With r2SCAN+rVV10, we obtain for half-Heusler TbPdBi (remark: 4f levels left out) an energy above the convex hull of 0.0 meV atom⁻¹, a ρ_calc of 10.69 g/cm3 and a ΔE_f with SOC of -1.045 eV/atom. Calculations on C12H8N2O4Se [C2/c, no. 15] with r2SCAN+rVV10 yield an energy above the convex hull of 483 meV atom⁻¹, an E_coh of 5.02 eV/atom and a ρ_calc of 1.93 g/cm3. Calculations on CsCu2Br2Cl [Cmcm, no. 63] with r2SCAN+rVV10 yield an energy above the convex hull of 21 meV atom⁻¹, an E_coh of 3.23 eV/atom and a ρ_calc of 4.70 g/cm3. With r2SCAN+rVV10, we obtain for CsErS2 [R-3m] (remark: 4f levels left out) an energy above the convex hull of 0.0 meV atom⁻¹ and a ρ_calc of 5.41 g/cm3. Calculations on Ga-1212 (Sr2PrCu2GaO7) with r2SCAN (remark: 4f levels left out) yield an energy above the convex hull of 0.0 meV atom⁻¹, a ρ_calc of 5.96 g/cm3 and a total magnetization excluding 4f moments of 0.00 μB per formula unit. Calculations on NaCuZn2Cl6 [C2/c, no. 15] with r2SCAN+rVV10 yield an energy above the convex hull of 38 meV atom⁻¹, an E_coh of 3.03 eV/atom and a ρ_calc of 3.07 g/cm3. With r2SCAN+rVV10, we obtain for C15H16O4 [P21, no. 4] an energy above the convex hull of 217 meV atom⁻¹, an E_coh of 4.92 eV/atom and a ρ_calc of 1.37 g/cm3. Calculations on RbPb2BiO4 [C2, no. 5] with r2SCAN yield an energy above the convex hull of 33 meV atom⁻¹, an E_coh of 3.83 eV/atom, a ρ_calc of 7.65 g/cm3 and a ΔE_f with SOC of -1.220 eV/atom. Calculations on CsMgH3 [R-3m, no. 166] with r2SCAN yield an energy above the convex hull of 0.0 meV atom⁻¹, an E_coh of 2.21 eV/atom and a ρ_calc of 3.20 g/cm3. With r2SCAN+rVV10, we obtain for Ge2Br3F [C2/m] an energy above the convex hull of 72 meV atom⁻¹, an E_coh of 3.15 eV/atom and a ρ_calc of 3.87 g/cm3. Calculations on BiF4 [I4/mmm, no. 139] with r2SCAN+rVV10 yield an energy above the convex hull of 110 meV atom⁻¹, an E_coh of 3.36 eV/atom, a ρ_calc of 6.31 g/cm3 and a ΔE_f with SOC of -2.031 eV/atom. Calculations on Na2PdNpO6 [R-3, no. 148] with r2SCAN yield an energy above the convex hull of 45 meV atom⁻¹, an E_coh of 4.74 eV/atom, a ρ_calc of 6.60 g/cm3 and a ΔE_f with SOC of -2.012 eV/atom. With r2SCAN+rVV10, we obtain for NaBa2CeSe4 [P2/m] an energy above the convex hull of 53 meV atom⁻¹, an E_coh of 4.71 eV/atom and a ρ_calc of 4.96 g/cm3. Calculations on TlNiAlF6 [P312, no. 149] with r2SCAN+U yield an energy above the convex hull of 37 meV atom⁻¹, a ρ_calc of 4.85 g/cm3 and a ΔE_f with SOC of -2.902 eV/atom. Calculations on KPt2F11 [Ibam, no. 72] with r2SCAN yield an energy above the convex hull of 16 meV atom⁻¹, an E_coh of 3.21 eV/atom, a ρ_calc of 4.42 g/cm3 and a ΔE_f with SOC of -1.691 eV/atom. Calculations on Na2UBr6 [P-31m] with r2SCAN+rVV10 yield an energy above the convex hull of 0.0 meV atom⁻¹, an E_coh of 3.60 eV/atom and a ρ_calc of 4.40 g/cm3. With r2SCAN, we obtain for Ca3Er2PuN6 [C2/m, no. 12] (remark: 4f levels left out) an energy above the convex hull of 2 meV atom⁻¹, a ρ_calc of 7.55 g/cm3 and a total magnetization excluding 4f moments of 2 μB per formula unit. With r2SCAN+rVV10, we obtain for C11H10ClN3O [P-1] an energy above the convex hull of 303 meV atom⁻¹, an E_coh of 4.94 eV/atom and a ρ_calc of 1.54 g/cm3. Calculations on FeIn2O4 [I41/amd] with r2SCAN+U yield an energy above the convex hull of 36 meV atom⁻¹ and a ρ_calc of 6.38 g/cm3. Calculations on C12H13NO3RuSi [P-1, no. 2] with r2SCAN+rVV10 yield an energy above the convex hull of 320 meV atom⁻¹, an E_coh of 4.98 eV/atom and a ρ_calc of 1.73 g/cm3. Calculations on Al2Am6SiS14 [P3, no. 143] with r2SCAN yield an energy above the convex hull of 14 meV atom⁻¹, an E_coh of 4.58 eV/atom, a ρ_calc of 6.51 g/cm3 and a ΔE_f with SOC of -1.708 eV/atom. With r2SCAN+rVV10, we obtain for SrCaZnBi2 [Cmc21, no. 36] an energy above the convex hull of 0.0 meV atom⁻¹, an E_coh of 3.03 eV/atom, a ρ_calc of 6.59 g/cm3 and a ΔE_f with SOC of -0.823 eV/atom. Calculations on LiAgP2S6 [C2/c, no. 15] with r2SCAN yield an energy above the convex hull of 59 meV atom⁻¹, an E_coh of 3.31 eV/atom and a ρ_calc of 2.91 g/cm3. With r2SCAN+rVV10, we obtain for C17H15ClN2O5 [P-1, no. 2] an energy above the convex hull of 360 meV atom⁻¹, an E_coh of 4.95 eV/atom and a ρ_calc of 1.56 g/cm3.